Calculations on Hg4Ag3 intermetallic (#139) with PBEsol yield a unit cell volume of 271.9 Å³ and a number of formula units Z of 2.